Calculated properties

Calculations on Nb4TaC5 (space group I4/m) with DFT-r2SCAN yield a unit cell volume of 224.5 Å³ and a number of atoms in the cell of 20. Calculations on Na2NpSnO6 (space group P2_1/c) with r²SCAN+U yield a cell volume (Z = 2) of 254.0 Å³.